La2PtAl intermetallic [#38]
functional: r²SCAN
formation enthalpy: -0.8 eV atom⁻¹